Simulation summary

Na11Ni4Ga2Al [#115] was studied in r²SCAN+rVV10, where its crystal density equals 2.20 g/cm³, its ΔE vs. competing phases equals 73 meV/atom, its energy of cohesion equals 2.44 eV atom⁻¹ and its electronic DOS g(EF) equals 0.50 per eV per atom.